Calculated properties

crystal & symmetry & theory & result \\
\hline
monoclinic In$_{3}$Sc$_{2}$Se$_{6}$Y & #12 & r²SCAN+rVV10 & occupied Se 4p band centre relative to the VBM -3.62 eV \\
hexagonal C$_{6}$H$_{9}$N$_{3}$S$_{3}$ & #176 & r²SCAN+rVV10 & average on-site force constant of C 723 N/m; average on-site force constant of H 225 N/m; average on-site force constant of N 565 N/m; average on-site force constant of S 306 N/m \\